DFT results

| compound | space group | theory | result |
|---|---|---|---|
| orthorhombic HgZn2Te3 | Imm2 | HSE06 | unit cell volume 371.4 Å³; number of formula units Z 2 |
| monoclinic HgSnSTe | P21/m | PBEsol | unit cell volume (8 atoms) 208.1 Å³ |
| B2AsN | P-4m2 | LDA | unit cell volume 36.76 Å³; number of formula units Z 1; volume per atom 9.190 Å³ |
| trigonal Ti2Sn2Nb2N3 | P-3m1 | r2SCAN | unit cell volume (9 atoms) 134.2 Å³ |